rev-vdW-DF2 run on monoclinic Au₃AsSeS₂ in Cm, monoclinic finished: volume of the unit cell (14 atoms) = 317.2 Å³
DFT (PBE) run on SrZn2Sb2 in P-3m1 finished: volume of the conventional unit cell (Z = 1) = 139.8 Å³
DFT (PBE) run on tetragonal La₂Pd₂Sn in P4/mbm, tetragonal finished: cell volume (10 atoms) = 250.8 Å³
SevenNet-0 (machine-learned potential) run on cubic CaMgRh₄O₈ in F4̄3m, cubic finished: unit cell volume = 690.0 Å³, number of atoms in the cell = 56
DFT (r2SCAN) run on triclinic La₆BiO₆(SeO₃)₂(OH)Se₂ in P1, triclinic finished: unit cell volume = 437.8 Å³, number of formula units Z = 1
DFT (r2SCAN) run on orthorhombic silicon dioxide (SiO₂) in P2₁2₁2₁, orthorhombic finished: cell volume (Z = 24) = 1080 Å³
r2SCAN-L run on cubic NbRh₂Cu in Fm3̄m, cubic finished: conventional cell volume = 231.4 Å³, number of atoms in the cell = 16
PET-MAD-S 1.6 (machine-learned potential) run on monoclinic AuIn in P2₁/m, monoclinic finished: unit cell volume = 170.2 Å³, number of formula units Z = 4